crystal, space group, theory, result
FeBr2F2, Cmmm, r²SCAN+U+rVV10, total magnetic moment per formula unit 0.00 μB
Mn2ScSbO6, R3, r²SCAN+U, net moment 0.00 μB/formula unit